Simulation summary

Lu2TeO6 (P2_12_12_1) | r2SCAN | electronic permittivity by r2SCAN: 3.83
orthorhombic Cu2ZnSiS4 | r2SCAN | electronic permittivity by r2SCAN: 6.70
Li2SnS3 (C2/c) | r2SCAN | electronic permittivity by r2SCAN: 6.06
La2AgSBr5 (Pm) | r2SCAN | electronic permittivity by r2SCAN: 4.98
TlSrPS4 (Pnma) | r2SCAN | electronic permittivity by r2SCAN: 5.08
K2PdF4 (C2/m) | r2SCAN | electronic permittivity by r2SCAN: 2.33
CaI2 (C2/m) | r2SCAN | electronic permittivity by r2SCAN: 3.56
CaGeN2 (I-42d) | r2SCAN | electronic permittivity by r2SCAN: 5.15
K2MgH4 (I4/mmm) | r2SCAN | electronic permittivity by r2SCAN: 2.97
NaBeAs (P6_3/mmc) | r2SCAN | electronic permittivity by r2SCAN: 7.11
TaI2Cl2 (Immm) | r2SCAN | electronic permittivity by r2SCAN: 5.27
Ba2ZnF6 (Fm-3m) | r2SCAN | electronic permittivity by r2SCAN: 2.48
Sr2AsBr (R-3m) | r2SCAN | electronic permittivity by r2SCAN: 5.07
CdCl2-type CdBr2 (R-3m) | r2SCAN | electronic permittivity by r2SCAN: 3.83
AlWO4 (C2/m) | r2SCAN | electronic permittivity by r2SCAN: 5.28
Pb2InSbO6 (R3) | r2SCAN | electronic permittivity by r2SCAN: 5.39
Li2HfN2 (P-3m1) | r2SCAN | electronic permittivity by r2SCAN: 6.43
Li3SbS3 (R3m) | r2SCAN | electronic permittivity by r2SCAN: 5.04
Y2GaSbO7 (Imma) | r2SCAN | electronic permittivity by r2SCAN: 4.05
Sr2Lu6O11 (C2/m) | r2SCAN | electronic permittivity by r2SCAN: 3.88
SrSiO3 (Pna2_1) | r2SCAN | electronic permittivity by r2SCAN: 2.75
Ca3Ge2O4Te3 (R3m) | r2SCAN | electronic permittivity by r2SCAN: 5.47
Be(BF4)F (P2_12_12_1) | r2SCAN | electronic permittivity by r2SCAN: 1.77
Ba3SnS4 (R3m) | r2SCAN | electronic permittivity by r2SCAN: 5.37
BaAl2S4 (Cccm) | r2SCAN | electronic permittivity by r2SCAN: 4.06
Cs2PdI4 (P4/mmm) | r2SCAN | electronic permittivity by r2SCAN: 3.29
high-temperature monoclinic BiPO4 | r2SCAN | electronic permittivity by r2SCAN: 3.79
K4Al3Si3O12Cl sodalite | r2SCAN | electronic permittivity by r2SCAN: 2.20
LiAgTe2F10 (C2) | r2SCAN | electronic permittivity by r2SCAN: 2.38
Li2HfI6 (P-31m) | r2SCAN | electronic permittivity by r2SCAN: 5.09
HgInGaTe4 (I-4) | r2SCAN | electronic permittivity by r2SCAN: 10.02
ThSiO4 (I4_1/a) | r2SCAN | electronic permittivity by r2SCAN: 3.87